CuPt4Co [P4/mmm]
functional: r2SCAN meta-GGA
energy above the convex hull: 23 meV/atom
cohesive energy per atom: 5.35 eV atom⁻¹
electronic density of states at the Fermi level N(EF): 0.75 per eV per atom
bare Sommerfeld coefficient: 10.56 mJ/(mol K²)
crystallographic density Dx: 17.82 g/cc
heat of formation with spin-orbit effects included: -0.119 eV atom⁻¹